{"compound": "La6Sb5Te", "space_group": "C2/m", "method": "r2SCAN+rVV10", "convex hull distance ΔE_hull [meV atom⁻¹]": 0.0, "cohesive energy [eV per atom]": 5.10, "total density of states (TDOS) at EF [per eV per atom]": 0.23, "Sommerfeld constant without mass enhancement [mJ/(mol K²)]": 6.6, "theoretical density [g/cm3]": 6.27, "formation energy per atom including spin-orbit coupling [eV per atom]": -1.612}
{"compound": "CoSnS", "space_group": "No. 31", "method": "DFT (r2SCAN)", "convex hull distance ΔE_hull [meV atom⁻¹]": 48, "cohesive energy [eV per atom]": 3.96, "total density of states (TDOS) at EF [per eV per atom]": 0.41, "Sommerfeld constant without mass enhancement [mJ/(mol K²)]": 2.88, "theoretical density [g/cm3]": 6.97, "formation energy per atom including spin-orbit coupling [eV per atom]": -0.308}
{"compound": "YRhAl4", "space_group": "Cmcm", "method": "DFT (r2SCAN)", "convex hull distance ΔE_hull [meV atom⁻¹]": 82, "cohesive energy [eV per atom]": 4.71, "total density of states (TDOS) at EF [per eV per atom]": 0.28, "Sommerfeld constant without mass enhancement [mJ/(mol K²)]": 3.96, "theoretical density [g/cm3]": 4.60}
{"compound": "Tl2SnTe5", "space_group": "No. 140", "method": "r2SCAN+rVV10", "convex hull distance ΔE_hull [meV atom⁻¹]": 0.0, "cohesive energy [eV per atom]": 2.82, "total density of states (TDOS) at EF [per eV per atom]": 0.02, "Sommerfeld constant without mass enhancement [mJ/(mol K²)]": 0.40, "theoretical density [g/cm3]": 7.25, "formation energy per atom including spin-orbit coupling [eV per atom]": -0.199, "expt.": "density 7.54 g/cm³ (tetragonal, directly measured density)"}
{"compound": "Pd4Ag3Bi", "space_group": "I4/mmm", "method": "DFT (r2SCAN)", "convex hull distance ΔE_hull [meV atom⁻¹]": 21, "cohesive energy [eV per atom]": 3.55, "total density of states (TDOS) at EF [per eV per atom]": 0.32, "Sommerfeld constant without mass enhancement [mJ/(mol K²)]": 6.00, "theoretical density [g/cm3]": 11.69, "formation energy per atom including spin-orbit coupling [eV per atom]": -0.109}
{"compound": "Mg3Pd2Al7", "space_group": "No. 166", "method": "DFT (r2SCAN)", "convex hull distance ΔE_hull [meV atom⁻¹]": 92, "cohesive energy [eV per atom]": 3.50, "total density of states (TDOS) at EF [per eV per atom]": 0.37, "Sommerfeld constant without mass enhancement [mJ/(mol K²)]": 10.6, "theoretical density [g/cm3]": 3.76}
{"compound": "Tl2CuBr3Cl", "space_group": "No. 71", "method": "r2SCAN+rVV10", "convex hull distance ΔE_hull [meV atom⁻¹]": 21, "cohesive energy [eV per atom]": 2.88, "total density of states (TDOS) at EF [per eV per atom]": 0.15, "Sommerfeld constant without mass enhancement [mJ/(mol K²)]": 2.45, "theoretical density [g/cm3]": 6.29, "formation energy per atom including spin-orbit coupling [eV per atom]": -0.741}
{"compound": "Y3Zn9Si2", "space_group": "No. 71", "method": "DFT (r2SCAN)", "convex hull distance ΔE_hull [meV atom⁻¹]": 105, "cohesive energy [eV per atom]": 2.88, "total density of states (TDOS) at EF [per eV per atom]": 0.31, "Sommerfeld constant without mass enhancement [mJ/(mol K²)]": 10.2, "theoretical density [g/cm3]": 6.24}
{"compound": "Mg6InGa6", "space_group": "Immm", "method": "DFT (r2SCAN)", "convex hull distance ΔE_hull [meV atom⁻¹]": 103, "cohesive energy [eV per atom]": 2.35, "total density of states (TDOS) at EF [per eV per atom]": 0.39, "Sommerfeld constant without mass enhancement [mJ/(mol K²)]": 12.1, "theoretical density [g/cm3]": 4.35}
{"compound": "Y4In2CN", "space_group": "No. 164", "method": "DFT (r2SCAN)", "convex hull distance ΔE_hull [meV atom⁻¹]": 109, "cohesive energy [eV per atom]": 5.07, "total density of states (TDOS) at EF [per eV per atom]": 0.43, "Sommerfeld constant without mass enhancement [mJ/(mol K²)]": 8.08, "theoretical density [g/cm3]": 5.74}
{"compound": "CaSc4Ir5", "space_group": "P4/mmm", "method": "DFT (r2SCAN)", "convex hull distance ΔE_hull [meV atom⁻¹]": 44, "cohesive energy [eV per atom]": 6.33, "total density of states (TDOS) at EF [per eV per atom]": 0.24, "Sommerfeld constant without mass enhancement [mJ/(mol K²)]": 5.7, "theoretical density [g/cm3]": 11.45, "formation energy per atom including spin-orbit coupling [eV per atom]": -0.922}
{"compound": "ScCo2Al10", "space_group": "No. 63", "method": "DFT (r2SCAN)", "convex hull distance ΔE_hull [meV atom⁻¹]": 39, "cohesive energy [eV per atom]": 4.14, "total density of states (TDOS) at EF [per eV per atom]": 0.33, "Sommerfeld constant without mass enhancement [mJ/(mol K²)]": 10.3, "theoretical density [g/cm3]": 3.72}